DFT results

According to DFT-r2SCAN, LaNi12 [I4/mmm] has a volume of the unit cell of 318.2 Å³ and a number of atoms in the cell of 26.

According to DFT-r2SCAN, SrPdGe3 [I4mm] has a unit cell volume (Z = 2) of 206.8 Å³ and a volume per atom of 20.68 Å³.

According to GFN1-xTB (tight binding), Sn5Si3 [P3m1] has a unit cell volume of 231.3 Å³ and a number of formula units Z of 1.

According to DFT-PBE, Ta7Ir6B7 [P-6] has a volume of the conventional unit cell (Z = 1) of 250.2 Å³.

At the DFT-HSE06 level, Pt3GeSi2 [C222] (remark: doubtful) shows a unit cell volume of 191.7 Å³, a number of formula units Z of 2 and a volume per atom of 15.97 Å³.

According to AM05, Sr2Pt3Zn [R-3m] has a unit-cell volume (hexagonal axes) of 348.4 Å³ and a number of atoms in the cell of 18.

At the DFT-PBEsol level, TaVN2 [P-6] shows a cell volume (Z = 3) of 124.0 Å³.

At the PET-OMat-S (machine-learned potential) level, HfRhPtMg [I-4m2] shows a unit cell volume of 133.0 Å³, a number of atoms in the cell of 8 and a volume per atom of 16.62 Å³.

At the rVV10 level, Ge2Sc2O5 [P-3m1] shows a volume of the conventional unit cell (9 atoms) of 120.0 Å³.

According to DFT (LDA), Al2AsSb [P3m1] has a unit cell volume of 204.2 Å³ and a number of formula units Z of 2.

According to DFT-r2SCAN, TiFeAs [Pnma] has a unit cell volume of 169.6 Å³, a number of atoms in the cell of 12 and a volume per atom of 14.13 Å³.

According to DFT-PBEsol, HfOs4Pt [F-43m] has a cell volume of 379.4 Å³, a number of formula units Z of 4 and a volume per atom of 15.81 Å³.

At the DFT-r2SCAN level, Cu2NiSnS4 (copper nickel tin sulfide) [P1] shows a cell volume of 153.4 Å³ and a number of atoms in the cell of 8.

According to MACE-MPA-0 (machine-learned potential), Co4Sb4TeS3 [P1] has a cell volume of 214.6 Å³, a number of formula units Z of 1 and a volume per atom of 17.88 Å³.

At the PET-OMAD-S (machine-learned potential) level, In2PBi [I-42d] shows a volume of the unit cell (16 atoms) of 493.5 Å³ and a volume per atom of 30.84 Å³.

According to DFT-HSE06, La6MoS12 [R-3] has a volume of the conventional unit cell (hexagonal axes) of 1505 Å³ and a number of formula units Z of 3.

According to DFT-r2SCAN, Y2Ir3Al9 [Cmcm] has a unit cell volume of 927.4 Å³ and a number of atoms in the cell of 56.

According to DFT-r2SCAN, SnGeSi [Imma] has a unit-cell volume of 307.3 Å³ and a number of atoms in the cell of 12.

At the DFT-PBEsol level, AgCoZnGa [F-43m] shows a cell volume V (Z = 4) of 215.1 Å³ and a volume per atom of 13.45 Å³.

According to PBE+D3(BJ), hexagonal gallium telluride has a volume of the unit cell (8 atoms) of 239.4 Å³.

At the DFT-PBEsol level, Tl2SiBrI5 [I4mm] shows a unit cell volume of 617.1 Å³ and a number of formula units Z of 2.

According to DFT-r2SCAN, AgMoO2(AsO4) [P212121] has a cell volume V of 995.8 Å³ and a number of atoms in the cell of 72.

According to optPBE-vdW, SrLaYAg [P4mm] has a volume of the unit cell (Z = 1) of 133.2 Å³ and a volume per atom of 33.30 Å³.

At the DFT (LDA) level, BaCaCu2Ag2 [P-3m1] shows a unit cell volume of 131.9 Å³, a number of atoms in the cell of 6 and a volume per atom of 21.99 Å³.